* MgAg<sub>6</sub>F<sub>8</sub> (R-3): r2SCAN+SOC (remark: The undoped crystal's own electrons and holes change the coefficient by 10 μV/K or more up to 10¹⁸ per cm³ at 600 K and up to 10²⁰ at 900 K, and the second set's often at heavier doping and lower temperature too. Those values, of which some even have their sign reversed, hang on the gap, and on giving electrons and holes the same relaxation time. r2SCAN usually makes a gap too narrow. HSE06 gives these bands a gap of 2.28 eV; The holes are so heavy that they may hop rather than move in bands, which the calculation assumes) intrinsic a-axis conductivity per unit relaxation time (σ<sub>a</sub>/τ) at T = 600 K 0.0021 ×10¹⁸ per Ω m s, intrinsic a-axis conductivity per unit relaxation time (σ<sub>a</sub>/τ) at T = 900 K 0.079 ×10¹⁸ per Ω m s, ratio of c-axis electrical conductivity to relaxation time at 600 K without doping 0.0019 ×10¹⁸ per Ω m s, ratio of c-axis electrical conductivity to relaxation time at 900 K without doping 0.069 ×10¹⁸ per Ω m s
* C<sub>7</sub>H<sub>7</sub>BF<sub>3</sub>KO (Pca2<sub>1</sub>): r2SCAN+rVV10 average QTAIM atomic volume of K 19.5 Å^3, average QTAIM atomic volume of H 6.7 Å^3, average QTAIM atomic volume of B 1.3 Å^3, average QTAIM atomic volume of C 11.1 Å^3, average QTAIM atomic volume of O 14.6 Å^3, average QTAIM atomic volume of F 15.4 Å^3
* ZrHfLi<sub>4</sub>Na<sub>4</sub>O<sub>8</sub> (P-1): M08-SO theoretical electronic band gap 6.87 eV
* P4mm BaTiO3(100) on P63/mmc BaAgP(10-10): r2SCAN+rVV10 smallest cross-interface atomic separation 2.16 Å
* Sr2Mg15Al2 (R-3m): r²SCAN interstitial electron count per f.u. 11.85
* MgO<sub>2</sub>H<sub>2</sub>(0001) (P-3m1)/SrMg<sub>2</sub>Sb<sub>2</sub>(0001) (P-3m1) interface: r2SCAN+rVV10 W<sub>sep</sub> 0.565 J m⁻², smallest cross-interface atomic separation 2.15 Å, interface dipole potential -3.03 eV
* Ba10Bi4O3 (I4/mmm): r2SCAN+rVV10 V/N 33.9 Å³ per atom
* TaTi<sub>3</sub>C<sub>4</sub> (Pm-3m): r²SCAN total e–ph coupling constant 0.38, relative contribution of the three lowest phonon branches to λ 21 %, critical temperature for superconductivity 0.45 K, T<sub>c</sub> (anisotropic) 0.53 K, superconducting transition temperature from the McMillan formula 0.55 K, Allen–Dynes T<sub>c</sub> 0.55 K
* SnGdO (C2/m): PBEsol ΔH<sub>f</sub> -2.13 eV per atom
* InFeBa<sub>2</sub>O<sub>6</sub> (Fm-3m): r2SCAN+U barium 5p occupation number per atom 5.9, centre of gravity of the occupied Ba 5p states with respect to the Fermi energy -10.07 eV, iron 3d occupation number per atom 5.6, centre of gravity of the occupied Fe 3d states with respect to the Fermi energy -5.43 eV, indium 5s occupation number per atom 0.5, centre of gravity of the occupied In 5s states with respect to the Fermi energy -5.63 eV
* aluminum tantalate (I4<sub>1</sub>md), V<sub>Ta</sub> center: r2SCAN with HSE06 band edges (remark: further charges may be stable) acceptor ionization energy (-/0) 1.28 eV, E<sub>CBM</sub> - E(-/0) 3.00 eV, E(2-/-) - E<sub>VBM</sub> 1.56 eV, E<sub>CBM</sub> - E(2-/-) 2.72 eV
* AgCoLa<sub>4</sub> (C2/c): r²SCAN density of states at the Fermi level 0.91 per eV per atom